Simulation summary

HSE06+D3(BJ) run on trigonal Ge3Sn2S5Se5 (P3m1, trigonal) finished: cell volume V = 319.7 Å³, number of atoms in the cell = 15, volume per atom = 21.31 Å³
DFT-LDA run on cubic Bi12SiO20 (I23, cubic) finished: unit cell volume (66 atoms) = 984.1 Å³